Co1 Ni5 S8 (space group F-43m, no. 216) by r2SCAN -> magnetic moment per formula unit 0.61 μB
Bi1 Cl6 Zr1 (space group I4/m, no. 87) by r²SCAN+D4 -> magnetic moment per formula unit 0.00 μB
NaSiON (space group Pca21) by r2SCAN -> magnetic moment per formula unit 0.00 μB
MgGeO3 (space group R3c) by HSE06 -> magnetic moment per formula unit 0.00 μB
Br7 Cr3 Se1 (space group P3m1, no. 156) by r²SCAN+U+rVV10 -> magnetic moment per formula unit 9.00 μB
As1 In1 Se1 (space group Pnma, no. 62) by rev-vdW-DF2 -> magnetic moment per formula unit 0.00 μB
B2 Ca1 O6 Ti1 (space group R-3, no. 148) by r2SCAN -> magnetic moment per formula unit 0.00 μB
F5 Zn2 (space group Cmmm, no. 65) by r²SCAN+rVV10 -> magnetic moment per formula unit 0.00 μB